First-principles data

* TmZrSb [#139]: DFT (r2SCAN) volume 25 Å³ per atom
* CuAl$_2$Se$_4$ [#111]: DFT (r2SCAN) field gradient Vzz (Cu) 1.26 ×10²¹ V/m², field gradient's asymmetry (Cu) 0.00, quadrupole coupling size (Cu) 6.68 MHz, highest NQR line (Cu) 3.34 MHz, field gradient Vzz (Al) -0.26 ×10²¹ V/m², field gradient's asymmetry (Al) 0.54
* Ni$_{11}$NbO$_8$(BO$_3$)$_4$ [#26]: r²SCAN+U (remark: the magnetic order is undecided) largest atomic moment 1.69 μB, magnetisation 0.03 T, lead of parallel spins over the best other order -14 meV per magnetic atom